| formula | symmetry | functional | result |
|---|---|---|---|
| LaAu6Ga4 | P-6m2 | r2SCAN | interband part of Im ε(ω) at a photon energy of 0.5 eV 88; interband part of Im ε(ω) at a photon energy of 0.75 eV 66; interband part of Im ε(ω) at a photon energy of 1 eV 46; interband part of Im ε(ω) at a photon energy of 1.25 eV 38; interband part of Im ε(ω) at a photon energy of 1.5 eV 30; interband part of Im ε(ω) at a photon energy of 2 eV 18 |
| SrPd6Pt6 | Immm | r2SCAN | interband part of Im ε(ω) at a photon energy of 3 eV 12; interband part of Im ε(ω) at a photon energy of 5 eV 5.8 |
| Y4Ru3Ag | P4/mmm | r2SCAN | interband part of Im ε(ω) at a photon energy of 0.5 eV 70; interband part of Im ε(ω) at a photon energy of 0.75 eV 36; interband part of Im ε(ω) at a photon energy of 1 eV 24; interband part of Im ε(ω) at a photon energy of 1.25 eV 18; interband part of Im ε(ω) at a photon energy of 1.5 eV 14; interband part of Im ε(ω) at a photon energy of 2 eV 12 |
| Mg3Ni2Ge | Fd-3m | r2SCAN | interband part of Im ε(ω) at a photon energy of 0.5 eV 19; interband part of Im ε(ω) at a photon energy of 0.75 eV 38; interband part of Im ε(ω) at a photon energy of 1 eV 38; interband part of Im ε(ω) at a photon energy of 1.25 eV 36; interband part of Im ε(ω) at a photon energy of 1.5 eV 36; interband part of Im ε(ω) at a photon energy of 2 eV 21 |
| CoRh2Al4 | P4/mmm | r2SCAN | interband part of Im ε(ω) at a photon energy of 3 eV 9.5; interband part of Im ε(ω) at a photon energy of 5 eV 7.0 |
| delta-platinum dibismuthide | - | r²SCAN+rVV10 | interband part of Im ε(ω) at a photon energy of 3 eV 15; interband part of Im ε(ω) at a photon energy of 5 eV 6.6 |
| Ba2Pd6CuSb | C2/m | r2SCAN | interband part of Im ε(ω) at a photon energy of 0.5 eV 36; interband part of Im ε(ω) at a photon energy of 0.75 eV 23; interband part of Im ε(ω) at a photon energy of 1 eV 26; interband part of Im ε(ω) at a photon energy of 1.25 eV 23; interband part of Im ε(ω) at a photon energy of 1.5 eV 21; interband part of Im ε(ω) at a photon energy of 2 eV 19 |
| Ca2Rh3ZnGe4 | P-4m2 | r2SCAN | interband part of Im ε(ω) at a photon energy of 3 eV 6.6; interband part of Im ε(ω) at a photon energy of 5 eV 6.7 |
| FeB-type YbCu | - | r2SCAN | interband part of Im ε(ω) at a photon energy of 3 eV 5.8; interband part of Im ε(ω) at a photon energy of 5 eV 3.6 |
| YPtSi3 | I4mm | r2SCAN | interband part of Im ε(ω) at a photon energy of 3 eV 19; interband part of Im ε(ω) at a photon energy of 5 eV 8.2 |
| Pt4Sb3As | P-6m2 | r2SCAN | interband part of Im ε(ω) at a photon energy of 3 eV 8.4; interband part of Im ε(ω) at a photon energy of 5 eV 8.4 |
| Sr3Ga2Sn3 | Cmcm | r2SCAN | interband part of Im ε(ω) at a photon energy of 3 eV 17; interband part of Im ε(ω) at a photon energy of 5 eV 5.1 |
| La5Bi4Se | Immm | r²SCAN+rVV10 | interband part of Im ε(ω) at a photon energy of 0.5 eV 3.3; interband part of Im ε(ω) at a photon energy of 0.75 eV 1.3; interband part of Im ε(ω) at a photon energy of 1 eV 1.6; interband part of Im ε(ω) at a photon energy of 1.25 eV 4.8; interband part of Im ε(ω) at a photon energy of 1.5 eV 8.3; interband part of Im ε(ω) at a photon energy of 2 eV 9.3 |
| Ba3Rh4In4 | I-43m | r2SCAN | interband part of Im ε(ω) at a photon energy of 3 eV 8.4; interband part of Im ε(ω) at a photon energy of 5 eV 5.0 |
| ordered Mg0.25Zn0.75Zr | P4/mmm | r2SCAN | interband part of Im ε(ω) at a photon energy of 0.5 eV 59; interband part of Im ε(ω) at a photon energy of 0.75 eV 38; interband part of Im ε(ω) at a photon energy of 1 eV 28; interband part of Im ε(ω) at a photon energy of 1.25 eV 24; interband part of Im ε(ω) at a photon energy of 1.5 eV 23; interband part of Im ε(ω) at a photon energy of 2 eV 27 |
| AgAuSnSe4 | Imma | r²SCAN+rVV10 | interband part of Im ε(ω) at a photon energy of 3 eV 5.0; interband part of Im ε(ω) at a photon energy of 5 eV 8.9 |